We ran PBE+D3(BJ) on a 2D slab of 3R-molybdenum(IV) selenide (2-layer stack) and found that its cleaving energy is 0.6 J/m2.
We ran PBE+D3(BJ) on a sheet of CdI2 (space group R-3m) (2 layers) and found that its cleaving energy is 0.2 J/m2.
When a 2D slab of WMoO₆ (space group Pmn2₁, No. 31) (2-layer stack) is calculated with DFT-LDA (remark: doubtful: it includes the strain energy of another functional's geometry), the cleaving energy is 0.3 J/m2.
We ran PBE+D3(BJ) on a 2D slab of 1T-tantalum(IV) selenide (thickness 1 layer) and found that its cleaving energy is 0.6 J/m2.
We ran PET-OMat-S+D3(BJ) (machine-learned potential) on a 2D slab of Zr₂Se₃S₃ (space group Pm, No. 6) (thickness 1 layer) and found that its cleaving energy is 0.4 J/m2.
We ran BLYP+D3(BJ) on a 2D slab of InGaSe₂ (space group R3m, No. 160) (2-layer stack) and found that its cleaving energy is 0.6 J/m2.
We ran r2SCAN+D3(BJ) on a 2D slab of NbWS₂Te₂ (space group Cm, No. 8) (2-layer stack) and found that its cleaving energy is 0.5 J/m2.
We ran rev-vdW-DF2 on a 2D slab of Ge₂Sc₂Se₅ (space group P3̄m1, No. 164) (2-layer stack) and found that its cleaving energy is 0.3 J/m2.
When a 2D slab of HfZr₂SnSe₈ (space group C2/m, No. 12) (thickness 1 layer) is calculated with PBE+D3(BJ), the cleaving energy is 0.4 J/m2.
We ran DFT-LDA on a 2D slab of HfSSe (space group P3m1, No. 156) (3-layer stack) and found that its cleaving energy is 0.3 J/m2.
When a 2D slab of ZrSSe (space group P3m1, No. 156) (3-layer stack) is calculated with vdW-DF-C09, the cleaving energy is 0.5 J/m2.
We ran PBE+D3(BJ) on a sheet of ZrSnS2Se2 (space group Pm) (3 layers) and found that its cleaving energy is 0.4 J/m2.
When a 2D slab of Sb₄S₃Se₃ (space group Pmn2₁, No. 31) (2-layer stack) is calculated with SevenNet-0+D3(BJ) (machine-learned potential), the cleaving energy is 0.5 J/m2.
When a 2D slab of skippenite (Bi₂Se₂Te) (thickness 1 layer) is calculated with r2SCAN+D3(BJ), the cleaving energy is 0.3 J/m2.
We ran DFT-LDA on a sheet of ZrSn2S6 (space group C2/m) (1 layer) and found that its cleaving energy is 0.2 J/m2.
We ran rev-vdW-DF2 on a 2D slab of NbBiCl (space group P3m1, No. 156) (2-layer stack) and found that its cleaving energy is 0.3 J/m2.